crystal & symmetry & theory & threshold energy for direct absorption of 1 per micrometer [eV] & calculated excess of the optical onset over the energy gap [eV] & threshold energy for direct absorption of 10 per micrometer [eV] & direct contribution to the absorption coefficient at 589 nm [per μm] & theoretical maximum power conversion efficiency of a 0.5 μm thick solar cell from direct absorption [%] \\
\hline
(C$_{6}$H$_{18}$N$_{2}$)Cl$_{2}$ & P$\bar{1}$ & r2SCAN+rVV10 shifted to the HSE06 gap & 7.07 & 0.11 & 7.38 & 0.00 & 0.0 \\